DFT results

Within HSE06 + SOC, pyrite-type PtBi2 in Pa-3 is found to have a σ/τ (undoped, 300 K) of 97 ×10¹⁸ per Ω m s, a σ/τ (undoped, 600 K) of 100 ×10¹⁸ per Ω m s and a σ/τ (undoped, 900 K) of 110 ×10¹⁸ per Ω m s.
Within r2SCAN + SOC, La2BiCuS5 in Pnma, no. 62 (remark: The undoped crystal's own electrons and holes change the coefficient by 10 μV/K or more up to 10¹⁸ per cm³ at 900 K, and the second set's often at heavier doping and lower temperature too. Those values hang on the gap, and on giving electrons and holes the same relaxation time. r2SCAN usually makes a gap too narrow. HSE06 gives these bands a gap of 1.56 eV) is found to have a σ_aa/τ at zero doping and T = 600 K of 0.00010 ×10¹⁸ per Ω m s, a σ_aa/τ at zero doping and T = 900 K of 0.0059 ×10¹⁸ per Ω m s, a σ_bb/τ at zero doping and T = 600 K of 0.00018 ×10¹⁸ per Ω m s, a σ_bb/τ at zero doping and T = 900 K of 0.013 ×10¹⁸ per Ω m s, a σ_cc/τ at zero doping and T = 600 K of 4.1e-05 ×10¹⁸ per Ω m s and a σ_cc/τ at zero doping and T = 900 K of 0.0022 ×10¹⁸ per Ω m s.
Within r2SCAN + SOC, La3RuI3 in P21/m (remark: The undoped crystal's own electrons and holes change the coefficient by 10 μV/K or more up to 10²⁰ per cm³ at 300 K, up to 10²⁰ at 600 K and up to 10²¹ at 900 K, and the second set's often at heavier doping and lower temperature too. Those values hang on the overlap, and on giving electrons and holes the same relaxation time. r2SCAN can close a real gap. HSE06 gives these bands a gap of 0.14 eV) is found to have a σ/τ (undoped, 300 K) of 11 ×10¹⁸ per Ω m s, a σ/τ (undoped, 600 K) of 22 ×10¹⁸ per Ω m s and a σ/τ (undoped, 900 K) of 29 ×10¹⁸ per Ω m s.
Within r2SCAN + SOC, BeSiSb2 in I-42d (remark: The undoped crystal's own electrons and holes change the coefficient by 10 μV/K or more up to 10¹⁸ per cm³ at 600 K and up to 10¹⁹ at 900 K, and the second set's often at heavier doping and lower temperature too. Those values hang on the gap, and on giving electrons and holes the same relaxation time. r2SCAN usually makes a gap too narrow. HSE06 gives these bands a gap of 0.73 eV) is found to have a σ/τ (undoped, 300 K) of 0.00032 ×10¹⁸ per Ω m s, a σ/τ (undoped, 600 K) of 0.065 ×10¹⁸ per Ω m s and a σ/τ (undoped, 900 K) of 0.51 ×10¹⁸ per Ω m s.